## CdGa2Se2S2 [Fmm2]
HSE06+D3 results
unit cell volume (28 atoms): 647.4 Å³

## Ni2GeSi [Pmn2_1, orthorhombic]
DFT (PBEsol) results
volume of the unit cell: 99.70 Å³
number of formula units Z: 2